Computed values

Ni₄Sc₃Si₂Sn₂ [Immm, no. 71] by r²SCAN => unscreened Drude plasma energy 2.67 eV, minimum unscreened ħω_p over polarizations 2.24 eV, lowest plasmon energy 16.56 eV, total solar absorptance of an opaque surface 49 %, VLT (10 nm film) 21 %, bandwidth of hyperbolic dispersion 0.00 eV
Ca₅Pd₄Rh [P4/mmm, no. 123] by r²SCAN => unscreened Drude plasma energy 4.40 eV, minimum unscreened ħω_p over polarizations 3.84 eV, lowest plasmon energy 9.84 eV, negative of the ratio of the real to the imaginary part of the permittivity at 633 nm 1.0, total solar absorptance of an opaque surface 32 %, VLT (10 nm film) 44 %
Ca₃Ge₄Ni₂ [C2/m, no. 12] by r²SCAN => unscreened Drude plasma energy 3.90 eV, minimum unscreened ħω_p over polarizations 1.69 eV, lowest plasmon energy 14.00 eV, total solar absorptance of an opaque surface 50 %, VLT (10 nm film) 42 %, bandwidth of hyperbolic dispersion 0.25 eV